Calculated properties

* Al15ZrEu4 (R-3m): PBE+U conventional cell volume (hexagonal axes) 1210 Å³, number of formula units Z 3
* MnLi4Na2Cl8 (I4/mmm): r2SCAN+rVV10 conventional cell volume (30 atoms) 587.4 Å³
* Hf2ZrTiO8 (Cmmm): r²SCAN conventional cell volume 288.3 Å³, number of atoms in the cell 24
* CdBiS2Br (C2/m): GGA-PBE conventional cell volume 520.6 Å³, number of formula units Z 4